Within PBEsol, Ag2TeI4 [I4/m] is found to have a unit cell volume of 484.7 Å³ and a number of formula units Z of 2.

Bi4Se3S3 [Pmc21] was studied in r2SCAN+rVV10, where its unit cell volume equals 532.8 Å³ and its number of formula units Z equals 2.

Within r²SCAN, Ag$_{5}$Pt$_{7}$ [C2/m, #12] is found to have a unit cell volume (Z = 2) of 381.0 Å³.

Within LDA, zirconium difluoride (ZrF$_{2}$) [I4/mmm, #139] is found to have a unit cell volume (Z = 2) of 71.53 Å³.

Within r²SCAN, CuHfGe$_{2}$ [P4/nmm, #129] is found to have a unit cell volume (Z = 2) of 128.7 Å³.

SbSiTe4 [P-1] was studied in r2SCAN+rVV10, where its unit cell volume equals 2392 Å³ and its number of atoms in the cell equals 72.

AlInCaCl$_{2}$F$_{4}$ [C2, #5] was studied in HSE06, where its unit cell volume equals 384.4 Å³ and its number of atoms in the cell equals 18.

Within rev-vdW-DF2, GeO [Pmma] is found to have a unit cell volume of 70.24 Å³ and a number of formula units Z of 2.

Within PBEsol, MgPbSe$_{2}$ [P4/mmm, #123] is found to have a unit cell volume of 180.4 Å³ and a number of formula units Z of 2.

Within PBEsol, TiPN$_{3}$ [Amm2, #38] is found to have a unit cell volume of 127.2 Å³ and a number of formula units Z of 2.

Within r²SCAN, Sn$_{2}$PbIn$_{2}$ [Cmcm, #63] is found to have a unit cell volume (20 atoms) of 566.8 Å³.

Within vdW-DF2, ScAuO2 [R-3m] is found to have a unit cell volume (hexagonal axes) of 180.0 Å³, a number of formula units Z of 3 and a volume per atom of 15.00 Å³.